DFT results

We ran r²SCAN on monoclinic Sr3PtAg (P21/c, No. 14) and found that its plasma frequency is 2.19 eV, its rms Fermi velocity is 3.53 ×10⁵ m/s, its resistivity times mean free path is 37.9 ×10⁻¹⁶ Ω m², its lowest plasma frequency is 1.83 eV, its highest plasma frequency is 2.60 eV and its resistivity times mean free path along best axis is 27.6 ×10⁻¹⁶ Ω m².